DFT results

At the r2SCAN level, Cl6IrK2Li [I4/m] shows a unit cell volume (20 atoms) of 467.7 Å³.
At the LDA level, Al2InN5Sc2 [Imm2] shows a unit cell volume of 203.4 Å³ and a number of formula units Z of 2.
According to r2SCAN, Au2BaCdZn [F222] has a unit cell volume of 488.3 Å³, a number of formula units Z of 4 and a volume per atom of 24.42 Å³.
At the r2SCAN+U+rVV10 level, murdochite-type Cu6O8Pb shows a unit cell volume (Z = 4) of 787.2 Å³ and a volume per atom of 13.12 Å³.
According to PBE, In2KNi4 [I4/mcm] has a unit cell volume of 506.8 Å³, a number of formula units Z of 4 and a volume per atom of 18.10 Å³.
According to PET-OMAD-S (machine-learned potential), BIn3N2P2 [P3m1] has a unit cell volume of 134.4 Å³ and a number of atoms in the cell of 8.
According to PBEsol, Sr2LaAg6 [P6/mmm] has a unit cell volume of 223.3 Å³, a number of formula units Z of 1 and a volume per atom of 24.81 Å³.
At the r2SCAN level, AlLa5Zn4 [P4/mmm] shows a unit cell volume (Z = 1) of 267.2 Å³.